| Crystal | Symmetry | System | Functional | Remark | Sommerfeld coefficient γ [mJ/(mol K²)] | measured |
|---|---|---|---|---|---|---|
| Ti3CoS6 | R-3 | - | PBEsol+DMFT | - | 22.14 | Co0.3333TiS2 (alloy): Sommerfeld coefficient = 30 mJ/(mol K²) |
| Cr3SiP | Cmcm | - | PBEsol+DMFT | - | 18.525 | - |
| Zr6MnSn2 | P-62m | - | PBEsol+DMFT | - | 29.142 | - |
| AuSnCo6In4 | P3m1 | - | PBEsol+DMFT | - | 38.99 | - |
| Zr2Mn3In | R-3m | at 5 GPa | PBEsol+DMFT | - | 33.684 | - |
| Ni2Pd3Au | Cmmm | - | PBEsol+DMFT | - | 55.716 | - |
| VRuCuZn | F-43m | - | PBEsol+DMFT | - | 16.572 | - |
| ScIrCoSn | F-43m | - | PBEsol+DMFT | - | 30.180 | - |
| NdCo2Cd | Pmma | - | PBEsol+DMFT | doubtful: differences from other cells or methods may come from unequal k-meshes, smearings or other settings | 47.68 | - |
| WCo | Pmma | - | PBEsol+DMFT | - | 4.956 | - |
| TiSnS2Se2 | Pm | at 6 GPa | PBEsol+DMFT | - | 2.862 | - |
| NbC (columbium carbide) | P-6m2 | - | PBEsol+DMFT | - | 4.312 | NbC (Fm-3m): Sommerfeld coefficient = 2.84 mJ/(mol K²) (nearly stoichiometric, composition closest to 1:1) |